DFT results

With r²SCAN, we obtain for As₄CuPt [No. 14] a net magnetic moment of 0.00 μB per atom.

Calculations on MnNiSi₂Zr [No. 119] with r²SCAN yield a net magnetic moment of 0.00 μB per atom.